HSE06 run on monoclinic WK₂O₃S [C2/m, No. 12] finished: calculated least direct gap = 4.63 eV, calculated band gap with spin-orbit coupling = 4.58 eV, calculated least direct gap with spin-orbit coupling = 4.58 eV
r2SCAN+rVV10 run on rhombohedral CrW₄NbTiTa [R-3m, No. 166], ordered R-3m structure with 0% unlike-atom pairs finished: volume = 15.7 Å³ per atom
OFR2 run on monoclinic CuAu₄ [C2/m, No. 12] finished: density of states within about 0.4 eV of the Fermi level = 0.290 states/eV per atom
r2SCAN run on BaRh2Ga [R-3m] finished: resistivity times mean free path along worst axis = 69.1 ×10⁻¹⁶ Ω m²
r2SCAN run on orthorhombic In₅ZnCa₆ [Cmmm, No. 65] finished: unscreened plasma energy of free electrons = 5.46 eV, least unscreened plasma energy over polarisations = 4.55 eV, lowest plasmon = 10.76 eV, plasmonic quality −ε1/ε2 at 633 nm = 0.72, sunlight absorbed by an opaque piece = 33 %, daylight through a 10 nm film = 36 %
r2SCAN run on tetragonal Sn₂Ga₄CoLa₂ [I4/mmm, No. 139] finished: mean Bader basin volume (La) = 22.6 Å³, mean Bader basin volume (Co) = 15.2 Å³, mean Bader basin volume (Ga) = 20.6 Å³, mean Bader basin volume (Sn) = 25.6 Å³
r2SCAN+U run on cubic AcCu₃Li₄F₁₂ [Im-3, No. 204] finished: permittivity at 633 nm (ε1) = 2.6, permittivity at 633 nm (ε2) = 0.00
r2SCAN run on Y4SiAsS2 [P2/m] (remark: metallic, and in good metals electrons carry most of the heat) finished: bulk over shear modulus = 1.46, longitudinal sound speed = 5.79 km/s, transverse sound speed = 3.47 km/s, mean sound speed = 3.83 km/s, Debye temperature = 400 K, minimum lattice thermal conductivity = 0.87 W/(m K)
PET-OMAD-S (machine-learned potential) run on tetragonal Zr₂Si₂TeSe [P4mm, No. 99], In at the Si position, substituted fraction x = 1/8 (remark: doubtful: it relaxed to a cell whose proportions differ from the given one's by over 8%) finished: substitution energy = 1.32 eV
r2SCAN+rVV10 run on triclinic C₁₅H₁₃N₃O₂ [P-1, No. 2] finished: electrons per atom (filled shells, C 2p) = 2.7, band centre from the valence band top (filled shells, C 2p) = -5.41 eV, electrons per atom (filled shells, H 1s) = 0.7, band centre from the valence band top (filled shells, H 1s) = -6.22 eV, electrons per atom (filled shells, O 2p) = 4.3, band centre from the valence band top (filled shells, O 2p) = -5.14 eV
DD-RSH-CAM run on monoclinic Ga₄SiO₈ [C2/m, No. 12], P at the Si position finished: transition level above valence band (+1/0) = 5.05 eV, transition level below conduction band (+1/0) = 1.27 eV, transition level above valence band (0/-1) = 5.68 eV, transition level below conduction band (0/-1) = 0.64 eV
r2SCAN run on orthorhombic Pd₈Fe [Immm, No. 71] finished: shear modulus = 62 GPa, Young's modulus = 168 GPa
PBEsol+DMFT run on Mn2CoAl [F-43m], +1.5% biaxial strain in the (110) plane finished: largest lasting moment of a d shell in the paramagnet = 3.248 μB, largest instantaneous moment of a d shell = 3.482 μB
r2SCAN+rVV10 run on cubic double perovskite WMgBa₂O₆ finished: density = 7.28 g/cm³, energy above competing phases = -63 meV/atom, cohesive energy = 6.26 eV/atom
r2SCAN+rVV10 run on trigonal Ni₂In₃ (10-10)/hexagonal AlN (10-10) interface finished: shortest distance across = 1.97 Å, interface dipole = 0.0200 eV
r2SCAN run on tetragonal IrPaLi [P4/nmm, No. 129] finished: states at the Fermi level per eV per atom of its element (Pa 6d) = 0.38, states at the Fermi level per eV per atom of its element (Pa 5f) = 0.81, states at the Fermi level per eV per atom of its element (Ir 5d) = 0.060
CHGNet 0.3.0 (machine-learned potential) run on Pb2Sb2O4BrCl [Amm2] (remark: doubtful: it relaxed to a cell whose proportions differ from the given one's by over 8%) finished: volume = 21.2 Å³ per atom
r2SCAN+rVV10 run on rhombohedral Sn₃Bi₂Te₂S₄ [R-3m, No. 166] finished: energy above hull = 55 meV/atom, cohesive energy = 3.37 eV/atom, density = 6.32 g/cm³, formation energy with spin-orbit coupling = -0.339 eV/atom
r2SCAN+SOC run on tetragonal Bi₂Sc₂Sr₂S [I4/mmm, No. 139], neutral Sc-site vacancy, 35-atom simulation cell finished: density of states within about 0.4 eV of the Fermi level = 0.774 states/eV per atom
r2SCAN+rVV10 run on amorphous Al46Pb23Ge16Zr15 oxide (remark: a learned potential made the glass; this method failed its lab check; its conductivities tend to be low) finished: Allen-Feldman thermal conductivity at 300 K = 0.675 W/(m K), thermal diffusivity at 300 K = 0.320 mm²/s
r2SCAN run on monoclinic ThYbGe₂O₇ [C2, No. 5] finished: quadrupole coupling size (Ge) = 29.0 MHz, highest NQR line (Ge) = 4.83 MHz
r2SCAN run on rhombohedral CdCN₂ [R-3m, No. 166], uniaxially strained by -1.5% along [11-20] finished: energy relative to the unstrained cell = 0.792 meV/atom, uniaxial stress, positive in tension = -1.286 GPa
r2SCAN run on orthorhombic ReInBa₄O₈ [Cmmm, No. 65] finished: electron density of states mass = 4.7 m_e, effective density of conduction states at 300 K = 2.6e+20 per cm³, distance to the next conduction band of its spin = 0.61 eV, hole mass = 10 m_e, hole density of states mass = 7.2 m_e, effective density of valence states at 300 K = 4.8e+20 per cm³
HSE06 run on orthorhombic Zn₄HgS₃Se₂ [Imm2, No. 44], (100) biaxial strain, ε = +2.4% finished: lattice constant a = 3.904 Å, lattice constant b = 4.068 Å, lattice constant c = 28.99 Å, density = 5.167 g/cm³, mean distance to the nearest neighbour = 2.432 Å, shortest distance from Zn to its first shell of neighbours = 2.375 Å
HSE06 run on Mg4Te3O [P-43m] finished: calculated smallest direct gap = 1.202 eV, hole mass (harmonic mean over directions) = 0.505 m_e, shear modulus (Hill average) = 17.51 GPa, Young's modulus (Hill average) = 46.98 GPa, elastic constant C11 = 67.21 GPa, elastic constant C12 = 40.37 GPa
r2SCAN run on orthorhombic PtCa₂O₄ [Pbca, No. 61] finished: calculated least direct gap = 1.26 eV, calculated band gap with spin-orbit coupling = 1.18 eV
r2SCAN+rVV10 run on monoclinic PtNi₂Se₆ [C2/m, No. 12] finished: electrons per atom (filled shells, Ni 3d) = 8.6, band centre from the Fermi level (filled shells, Ni 3d) = -2.88 eV, electrons per atom (filled shells, Pt 5d) = 8.4, band centre from the Fermi level (filled shells, Pt 5d) = -4.39 eV, electrons per atom (filled shells, Se 4p) = 4.3, band centre from the Fermi level (filled shells, Se 4p) = -3.87 eV
r2SCAN run on monoclinic CdHgLi₂F₆ [Cm, No. 8] finished: volume = 11.1 Å³ per atom
r2SCAN run on tetragonal Mn₄ZrAs₂ [P4₂/mnm, No. 136] finished: nearest neighbours (Mn–As) = 2.43 Å, nearest neighbours (Zr–As) = 2.89 Å
r2SCAN+rVV10 run on hexagonal YCuO₂ (10-10)/triclinic HfZrO₄ (001) [baddeleyite (001)] interface finished: work of separation = 1.93 J/m², shortest distance across = 1.85 Å, interface dipole = -1.15 eV
r2SCAN run on orthorhombic AlMg₅La₆ [Cmmm, No. 65] finished: interband ε2 (3 eV) = 10, interband ε2 (5 eV) = 3.7
r2SCAN run on tetragonal SnPd₆Cr [P4/mmm, No. 123] finished: bulk modulus = 166 GPa